Calculated properties

With r2SCAN, we obtain for BiSc2IrO8 (Cmmm) (remark: without LO-TO splitting) an ω_max(Γ) of 759 cm-1.